{"formula": "zinc-blende mercuric selenide", "xc": "r²SCAN", "relative energy vs. the P63/mmc polymorph [meV/atom]": -106.2}